* a-O-Hf-Si-N (18.2 at.% Hf, 18.2 at.% Si and 18.2 at.% N, balance O), Br(O) center: HSE06 (remark: this method failed its lab check in oxides; a learned potential made the glass; the carrier often lies away from the defect) CTL standard deviation across sites, (+1/0), relative to E_VBM 0.28 eV, CTL standard deviation across sites, (0/-1), relative to E_VBM 0.57 eV, CTL standard deviation across sites, (+1/-1), relative to E_VBM 0.31 eV